DFT results

Formula, Symmetry, Method, Cell volume [Å³], Number of atoms in the cell
Ge3P4, Fd-3m, rev-vdW-DF2, 1113, 56